DFT results

When BaFe2OS2 in Pmmn is calculated with r²SCAN, the net magnetic moment is 0.0 μB per atom. We ran r²SCAN on UTc2C2 in #164 (remark: the magnetic order is undecided) and found that its net magnetic moment is 0.3 μB per atom. We ran HSE06+D3 on LaI3 in #194 and found that its net magnetic moment is 0.0 μB per atom. We ran r²SCAN on TaNbS in P4/nmm and found that its net magnetic moment is 0.0 μB per atom.